First-principles data

HSE06 gives Eu2H3Br (P-3m1) (remark: doubtful: it includes the strain energy of another functional's geometry) an enthalpy of formation of -1.07 eV/atom. r2SCAN+rVV10 with HSE06 band edges gives the LaOF(001)/perovskite CaSnO3(010) heterojunction a valence band offset of LaOF with respect to CaSnO3 of 1.03 eV and a conduction band offset of LaOF with respect to CaSnO3 of 3.22 eV.